Simulation summary

We ran r2SCAN on Y5Ag4In (P4/mmm) and found that its minimum yttrium–silver bond distance d_min is 3.14 Å and its minimum yttrium–indium bond distance d_min is 3.26 Å.

We ran r2SCAN+rVV10 on Fddd Ag2SO4(011) on Pm-3m BaSnO3(110) and found that its work per unit area to separate the interface into two free surfaces is 1.40 J/m2, its closest atomic contact across the interface is 2.30 Å and its interface dipole Δ is -0.33 eV.

When V2Mo2O11 (R-3m) is calculated with r2SCAN+U, the ρ_calc is 3.68 g/cc and the decomposition energy (negative if stable) is 90 meV per atom.

We ran r2SCAN on AgNb3S6 (P6_3/mcm) and found that its ρλ product along the least favorable axis is 146 ×10⁻¹⁶ Ω m².

We ran r2SCAN+rVV10 on SrCaSb2As2 (Pm) (remark: metallic, and in good metals electrons carry most of the heat) and found that its Pugh's ratio B/G is 1.65, its compressional wave velocity is 3.87 km s⁻¹, its shear-wave speed cs is 2.24 km s⁻¹, its average acoustic velocity is 2.49 km s⁻¹, its TD is 246 K and its minimum lattice thermal conductivity κ_min is 0.51 W/mK.

When TaNi4Pd (F-43m) is calculated with r2SCAN, the logarithmic volume derivative of the magnetic moment is 5.73 and the K is 241 GPa.

We ran r2SCAN on Ru7Al3 (C2/m) and found that its density of states within about 0.2 eV of the Fermi energy is 0.716 states/eV per atom.

When interstitial He in NbIrSi (Pnma) is calculated with r2SCAN, the binding energy (BE) of one additional He atom is -4.18 eV, the V(host + one He atom) − V(host) is 5.9 Å3 and the change in total magnetic moment of the cell on adding one He atom is 0.00 μB.

We ran PBEsol on the (010) surface of KCNSe (Pbcm) (d_slab = 16.7 Å) and found that its E_surf is 0.18 J/m2.

We ran r2SCAN on NiTaO4 (P2/c) and found that its incompressibility is 204 GPa.

When Sc3Ni4P4 (Immm) is calculated with r2SCAN, the CIELAB lightness L* is 75, the colour parameter a* is 1, the b* is 4 and the chroma (C*ab) is 4.

We ran HSE06 on the (110) surface of NbPdZn2 (P4/mmm) (d_slab = 8.1 Å) (remark: doubtful) and found that its density of states within about 0.2 eV of the Fermi energy is 0.524 states/eV per atom.

When the (021) surface of Rb2UF6 (Cmcm) (F termination above Rb and 2 F, from the bulk band edges) is calculated with r2SCAN+U, the CBM depth below vacuum is 2.69 eV.

We ran rVV10 on a two-dimensional structure of TaMoSe4 (Pm) (1 monolayer) and found that its energy of cleavage is 0.50 J/m2.

We ran PBEsol on Cd2Ge2AsP3 (C2) (+1% uniaxial strain along [100]) and found that its calculated electronic band gap is 0.51 eV.

When MnFeZn (I4mm) is calculated with r2SCAN, the magnetic moment per atom is 2.10 Bohr magnetons per atom.